{"formula": "Pu3AlTl2O12", "sg": "C2/m", "xc": "r2SCAN+U", "E above hull [meV/atom]": 202, "density [g/cc]": 8.21}
{"formula": "Au2In2Se3S", "sg": "C2", "xc": "r2SCAN+rVV10", "E above hull [meV/atom]": 67, "atomization energy per atom [eV/atom]": 3.41, "density [g/cc]": 7.16, "SOC-corrected formation energy [eV/atom]": -0.385}
{"formula": "PuNaCsBr6", "sg": "P-31c", "xc": "r2SCAN+rVV10", "E above hull [meV/atom]": 53, "atomization energy per atom [eV/atom]": 3.35, "density [g/cc]": 3.97, "SOC-corrected formation energy [eV/atom]": -1.750}
{"formula": "ScAuSrSe3", "sg": "Pnma", "xc": "r2SCAN", "E above hull [meV/atom]": 65, "atomization energy per atom [eV/atom]": 4.39, "density [g/cc]": 6.50, "SOC-corrected formation energy [eV/atom]": -1.578}
{"formula": "Cs3Ge2Br5Cl2", "sg": "I4/mmm", "xc": "r2SCAN+rVV10", "E above hull [meV/atom]": 24, "atomization energy per atom [eV/atom]": 3.16, "density [g/cc]": 4.02}
{"formula": "C13H11FO4", "sg": "P-1", "xc": "r2SCAN+rVV10", "E above hull [meV/atom]": 239, "atomization energy per atom [eV/atom]": 5.11, "density [g/cc]": 1.53}
{"formula": "CoMgNa2F7", "sg": "Imma", "xc": "r2SCAN+U", "E above hull [meV/atom]": 6, "density [g/cc]": 3.25}
{"formula": "Ta2AgO6", "sg": "C2/m", "xc": "r2SCAN", "E above hull [meV/atom]": 77, "atomization energy per atom [eV/atom]": 6.36, "density [g/cc]": 8.04, "SOC-corrected formation energy [eV/atom]": -2.376}